| formula | space group | theory | density [g cm⁻³] | energy relative to the most stable decomposition products [meV atom⁻¹] | total density of states (TDOS) at E_F [per eV per atom] |
|---|---|---|---|---|---|
| Er2FeSi2 | C2/m | DFT (r2SCAN) | 7.93 | 1 | 0.36 |